Calculated properties

rhombohedral ZnGaPS [R3m, rhombohedral]; DFT (r2SCAN); hydrostatic piezoelectric coefficient dh: 0.4 pC/N; minimum principal strain per unit electric field along the polar axis: 0.03 pC/N; maximum shear piezoelectric coefficient: 0.8 pC/N; maximum thickness-shear electromechanical coupling coefficient k²: 0.0 %
Zn(OH)2·H2O [P31c]; DFT (r2SCAN); hydrostatic piezoelectric coefficient dh: 8.4 pC/N; minimum principal strain per unit electric field along the polar axis: -0.9 pC/N; maximum shear piezoelectric coefficient: 8.1 pC/N; maximum thickness-shear electromechanical coupling coefficient k²: 1.7 %